{"compound": "LaYI2Cl4", "space_group": "Amm2", "method": "r2SCAN+U ΔSCF, scaled to measurement", "estimated energy of Ce³⁺'s lowest 4f-5d absorption [eV]": 3.17}